At the r²SCAN level, Li3MgZrNb3W4O24 [R3] shows a magnetic moment of 0.00 μ_B/atom.

At the r²SCAN level, Al10Si2O19 [Pm] shows a C11 of 205 GPa, a C12 of 61.6 GPa, a C13 of 82.6 GPa, a C22 of 385 GPa, a C23 of 96.8 GPa and a C33 of 146 GPa.